Computed values

hexagonal CaMn3Ge2 [P6_3/mmc, No. 194] was studied in r²SCAN with spin–orbit coupling, where its anisotropy constant K equals 0.66 MJ/m³, its magnetic anisotropy energy (MAE) equals 0.15 meV per magnetic atom, its anisotropy field equals 5.0 T, its κ (magnetic hardness) equals 2.72, its upper limit of the energy product equals 22 kJ/m³ and its magnetization due to electron spin equals 0.34 T.
Within r²SCAN+rVV10, Fm-3m VN(100) grown on Fm-3m NaBr(100) is found to have a shortest interatomic distance across the interface of 3.12 Å and an interfacial dipole energy of 0.594 eV.
cubic Mn2CoGe [F-43m, No. 216] (under uniaxial strain of -1.5% in the [001] direction) was studied in CHGNet 0.3.0 (machine-learned potential) (remark: without LO-TO splitting), where its maximum zone-center phonon frequency (no LO-TO splitting) equals 148 1/cm.
PrNdCl3 [C2/m] was studied in r²SCAN+rVV10, where its electron effective mass m_e* along the b direction equals 1.1 mₑ, its electron effective mass in a direction tilted 11 degrees from the perpendicular to the ab plane equals 1.8 mₑ and its electron effective mass at 11° from the a axis equals 6.0 mₑ.
Within r2SCAN, tetragonal MgPt4Zn2Ge [P4/mmm, No. 123] (remark: metallic, and in good metals electrons carry most of the heat) is found to have a Pugh's ratio B/G of 2.79, a longitudinal wave speed c_L of 4.30 km s⁻¹, a S-wave velocity V_S of 2.12 km s⁻¹, a Debye sound velocity v_D of 2.38 km s⁻¹, a Debye temp. of 289 K and a minimum lattice thermal conductivity of 0.79 W m⁻¹ K⁻¹.
cubic Ba2TiNbO6 [Fm-3m, No. 225] was studied in r²SCAN+U, where its electric field gradient (EFG) V_zz at barium nuclei equals 0.00 ×10²¹ V/m², its electric field gradient (EFG) V_zz at titanium nuclei equals 0.00 ×10²¹ V/m², its electric field gradient (EFG) V_zz at niobium nuclei equals 0.00 ×10²¹ V/m², its electric field gradient (EFG) V_zz at oxygen nuclei equals 1.53 ×10²¹ V/m², its oxygen electric field gradient (EFG) asymmetry parameter equals 0.00 and its absolute value of eQV_zz/h at the oxygen nucleus equals 0.946 MHz.
Within r²SCAN+rVV10, Rb2AuBi [Cmcm] is found to have a rate of change of the band gap with pressure of 214 meV/GPa, a calculated ∂E_g/∂(ln V) of -3.34 eV, a calculated direct-gap volume deformation potential a_V of -3.34 eV and a bulk modulus of 15.6 GPa.
Within r²SCAN with HSE06 band edges, the point defect Zr_La in tetragonal La2Pd2O5 [P4_2/m, No. 84] (at the allowed chemical potentials that minimize its formation energy) (remark: further charges may be stable) is found to have a defect formation energy at mid-gap of 1.66 eV.